Y4BSeS2 (Imma, no. 74), Imma order with 62% unlike pairs
functional: BLYP
remark: doubtful: it includes the strain energy of another functional's geometry
total energy with respect to the Cmmm-ordered phase: 112.8 meV atom⁻¹